Calculated properties

| compound | symmetry | theory | result |
|---|---|---|---|
| Bi3As | R3m | r2SCAN+rVV10 | total DOS at the Fermi energy calculated with SOC 0.09 per eV per atom |
| Ba₂Ni₄InSn | P3̄m1 | r²SCAN | total DOS at the Fermi energy calculated with SOC 0.70 per eV per atom |
| AgCuHgGeSe₄ | I4̄ | r2SCAN+rVV10 | total DOS at the Fermi energy calculated with SOC 0.00 per eV per atom |
| PuFe₂AsN | Cmcm | r²SCAN | total DOS at the Fermi energy calculated with SOC 0.69 per eV per atom |
| Bi₂₅O₃₅(AsO₄) | P1 | r²SCAN | total DOS at the Fermi energy calculated with SOC 0.18 per eV per atom |
| Cs3UNp2S6 | C2/m | r2SCAN+rVV10 | total DOS at the Fermi energy calculated with SOC 0.18 per eV per atom |
| W5RhIr4 | P4/mmm | r²SCAN | total DOS at the Fermi energy calculated with SOC 0.42 per eV per atom; cohesive energy per atom with spin-orbit coupling (SOC) 7.14 eV per atom |
| Sr₃Pt₂Zn₃ | Cmcm | r²SCAN | total DOS at the Fermi energy calculated with SOC 0.51 per eV per atom |
| Ta₂CoNi₆ | C2/m | r²SCAN | total DOS at the Fermi energy calculated with SOC 0.72 per eV per atom; cohesive energy per atom with spin-orbit coupling (SOC) 5.40 eV per atom |
| SrRhPtGe₂ | P4/nmm | r²SCAN | total DOS at the Fermi energy calculated with SOC 0.40 per eV per atom |
| RhPtZnGa | Pmmm | r²SCAN | total DOS at the Fermi energy calculated with SOC 0.22 per eV per atom |
| Y₅Sn₂Sb₂ | Cmce | r2SCAN+rVV10 | total DOS at the Fermi energy calculated with SOC 0.58 per eV per atom |